compound	symmetry	functional	result
La2FeAlO6	C2/m	DFT-PBEsol	volume of the conventional unit cell 228.0 Å³; number of formula units Z 2; volume per atom 11.40 Å³
Fe3CoNi12	P4/mmm	DFT-PBEsol	volume of the conventional unit cell 169.0 Å³; number of formula units Z 1